{"compound": "monoclinic CuInMgTe3", "space_group": "Cm, #8", "method": "r²SCAN+rVV10", "cell volume [Å³]": 372.2, "number of atoms in the cell": 12}